{"formula": "non-crystalline SiBAlOxNy (Si:B:Al = 57:33:10, O:N = 84:16)", "xc": "r²SCAN+rVV10", "remark": "a learned potential made the glass; the cells have voids", "average Al Born effective charge Z* [e]": 2.64, "average B Born effective charge Z* [e]": 2.12, "average N Born effective charge Z* [e]": -1.91, "average O Born effective charge Z* [e]": -1.62, "average Si Born effective charge Z* [e]": 3.15}
{"formula": "As1 C1 Zr2", "sg": "P63/mmc, No. 194", "xc": "DFT-r2SCAN", "E_form [eV per atom]": -1.14}
{"formula": "Au1 In4 Pd7", "sg": "P-6m2, No. 187", "case": "in the Ni7AuIn4 lattice", "xc": "DFT-r2SCAN", "DOS near EF (about ±0.4 eV) [states/eV per atom]": 0.305}
{"formula": "Al1 S6 Ti3", "sg": "P-1, No. 2", "xc": "r²SCAN shifted to the HSE06 gap", "computed absorption edge offset above Eg [eV]": 0.31, "direct absorption edge (α = 10 μm⁻¹) [eV]": 0.89, "ideal solar conversion efficiency of a 0.5 micron thick PV cell without phonon-assisted absorption [%]": 12.5}
{"formula": "Te8 V5", "sg": "C2/m, No. 12", "case": "(001) facet, terminated by 2 Te, with V beneath", "xc": "r²SCAN+rVV10", "workfunction [eV]": 5.21}
{"formula": "ordered Ba0.75Sr0.25Al2", "sg": "R3m, No. 160", "xc": "DFT-r2SCAN", "spectral reflectance R(λ) at 450 nm [%]": 58, "spectral reflectance R(λ) at 550 nm [%]": 58, "spectral reflectance R(λ) at 633 nm [%]": 63, "spectral reflectance R(λ) at 650 nm [%]": 65}
{"formula": "Co3 Fe7 Ni3 Pd1", "sg": "P4mm, No. 99", "xc": "PET-OMat-S (machine-learned potential)", "E_form [eV per atom]": -0.01}
{"formula": "Mg4PdPtSi2", "sg": "P-6m2", "xc": "DFT-r2SCAN", "⟨V_Bader⟩(Mg) [Å³]": 6.3, "⟨V_Bader⟩(Pd) [Å³]": 32.0, "⟨V_Bader⟩(Pt) [Å³]": 35.9, "⟨V_Bader⟩(Si) [Å³]": 21.3}
{"formula": "Al1 Sn1 Zn1", "sg": "P4/nmm, No. 129", "xc": "DFT-r2SCAN", "3d orbital population per Zn atom (occupied states)": 9.9, "band center ε_3d − EF of occupied Zn states [eV]": -8.01, "3p orbital population per Al atom (occupied states)": 2.4, "band center ε_3p − EF of occupied Al states [eV]": -4.59, "5s orbital population per Sn atom (occupied states)": 1.7, "band center ε_5s − EF of occupied Sn states [eV]": -6.76}
{"formula": "Bi1 O8 Pd6", "sg": "Fm-3m, No. 225", "case": "neutral bismuth antisite on the palladium site (BiPd), simulation box of 30 atoms", "xc": "DFT-HSE06", "DOS near EF (about ±0.4 eV) [states/eV per atom]": 0.154}
{"formula": "S1 Se1 Ti1", "sg": "P63mc, No. 186", "xc": "DFT-HSE06", "computed direct band gap [eV]": 0.68, "computed band gap with SOC [eV]": 0.13, "computed lowest direct bandgap including spin-orbit interaction [eV]": 0.53}
{"formula": "Ta1 Ti2", "sg": "P6/mmm, No. 191", "xc": "r²SCAN+SOC", "DOS near EF (about ±0.2 eV) [states/eV per atom]": 1.236, "Fermi-surface average of vF [10⁵ m/s]": 2.822}
{"formula": "MgSi", "sg": "P21/m", "xc": "DFT-r2SCAN", "plasma energy [eV]": 3.14, "RMS Fermi velocity [×10⁵ m/s]": 5.78, "interconnect figure of merit ρλ [×10⁻¹⁶ Ω m²]": 31.1, "minimum plasma frequency [eV]": 2.19, "largest intraband plasma frequency [eV]": 3.62, "ρ × λ (best axis) [×10⁻¹⁶ Ω m²]": 23.2}
{"formula": "Mg2ZnO3", "sg": "P-3m1", "xc": "r²SCAN+rVV10", "E_form [eV per atom]": -2.55}
{"formula": "rock-salt BaO", "sg": "Fm-3m, No. 225", "case": "oxygen-site silicon (SiO), 1 in every 27 substituted", "xc": "r²SCAN+D3(BJ)", "total magnetic moment per cell [μ_B]": 2, "maximum site-projected spin moment [μ_B]": 1.069}
{"formula": "InS(010) covered by tetragonal YSi2(103)", "xc": "r²SCAN+rVV10", "remark": "this method failed a lab check: work of separation", "work of separation [J/m²]": 1.14}